DFT (LDA) run on CaMg5Se6 [C2/m, No. 12], (010) facet, 11.7 Å film finished: surface IP = 5.16 eV
r2SCAN with HSE06 band edges run on Zn3WN4 [Pmn21, No. 31], point defect V(N), site 2a at 0 0.14 0.62 (remark: further charges may be stable) finished: ZPL (h⁺ capture at q = 0) = 2.37 eV, lattice relaxation energy for hole capture by the 0 charge state = 0.50 eV, average phonon energy for hole capture in charge state 0 = 59 meV, Huang–Rhys factor (lower bound) for hole capture in the 0 charge state = 8.4, classical NMP hole-capture barrier (initial charge state 0) = 1.76 eV, photoluminescence peak energy for radiative recombination of a valence-band hole with the defect in charge state 0 = 1.87 eV
hybrid DFT (HSE06) run on wurtzite GaN [P63mc, No. 186], Sc(Ga)-Ca(Ga) finished: donor level (+/0) above E_v = 0.06 eV, donor level (+/0) below E_c = 3.14 eV, acceptor level (0/-) above E_v = 0.48 eV, acceptor level (0/-) below E_c = 2.72 eV
DFT (r2SCAN) run on NiTiSnS3 [P21/m] finished: Pugh's ratio B/G = 1.80, compressional wave velocity = 3.56 km/s, transverse elastic wave velocity v_t = 2.01 km/s, Debye sound velocity v_D = 2.24 km/s, Debye characteristic temperature = 250 K, lower limit of lattice thermal conductivity = 0.59 W m⁻¹ K⁻¹
r2SCAN+rVV10 run on Cs2KHTe [P4/mmm] finished: enthalpy of formation = -0.86 eV per atom
rev-vdW-DF2 run on V2Pd5Pt [I4/mmm] finished: D(E) averaged from about 0.4 eV below to about 0.4 eV above E_F = 1.058 states/eV per atom, spin polarisation in the vicinity of the Fermi level = 71.81 %, maximum local spin moment = 1.300 μ_B
DFT (r2SCAN) run on Hf4Rh3Cu [I4/mmm] finished: ⟨q_Bader⟩(Hf) = 1.56 e, ⟨q_Bader⟩(Rh) = -1.78 e, ⟨q_Bader⟩(Cu) = -0.89 e
r2SCAN+rVV10 run on Rb2Tl3Br5 [C2/m, No. 12] finished: atomic volume = 37.4 A^3/atom
HSE06+D3 run on RhAlBr6 [C2, No. 5], on the lattice of RhAlCl6 finished: lowest optical phonon frequency at Γ (imaginary shown as negative) = 82.07 1/cm
MACE-MPA-0 (machine-learned potential) run on Cu2IrAg [Pmmm, No. 47] (remark: without LO-TO splitting) finished: highest optical phonon frequency at Γ = 197 1/cm
r2SCAN+rVV10 run on RbLa2O2 [I4/mmm] finished: atomic volume = 36.3 A^3/atom
r2SCAN+rVV10 run on Nb2GaC(0001)/Hf(0001) junction finished: work of separation W_sep = 4.65 J m⁻², smallest cross-interface atomic separation = 3.08 angstrom, Φ(Nb2GaC) − Φ(Hf) = 0.12 eV
DFT (r2SCAN) run on ThNiAs2 [P4/nmm] finished: enthalpy of formation = -0.98 eV per atom
hybrid DFT (HSE06) run on In2AlP2As [Cm], at 1 GPa finished: calculated bandgap = 1.71 eV
DFT (r2SCAN) run on BaIn2Sn3 [P6/mmm, No. 191] finished: bandwidth of hyperbolic dispersion = 0.00 eV, ⟨ε_2^inter⟩ (800–2500 nm) = 48
r2SCAN+rVV10 run on Na4HgP2 [R-3m, No. 166], at 300 K finished: median heat-carrier MFP = 19 nm, median v_g of heat-carrying phonons = 2.1 km/s, median lifetime of the phonons responsible for heat conduction = 11 ps